First-principles data

Te3I (R-3m); rev-vdW-DF2; total spin moment 0.00 μB per formula unit
Th6Pb2C (I4/mmm); r²SCAN+rVV10 (remark: the magnetic order is undecided); magnetic moment 1.21 μB per formula unit
Co2AgZn3 (Cmmm); DFT-r2SCAN; total magnetic moment per formula unit 3.05 μB
Mg5Mo2O8 (P-3); r²SCAN+U; total magnetic moment 0.00 μB/formula unit
NdGa3(BO3)4 (neodymium gallium borate) (R32); DFT-r2SCAN (remark: 4f moments left out); net moment 0.00 μB/formula unit
chalcopyrite AgGaSe2 (I-42d); r²SCAN+rVV10; magnetic moment 0.00 μB/formula unit
Na3MoO3F3 (R3); DFT-r2SCAN; total magnetic moment 0.00 μB/formula unit
Y4C7 (P21/c); DFT-r2SCAN; net magnetic moment 0.00 μB per formula unit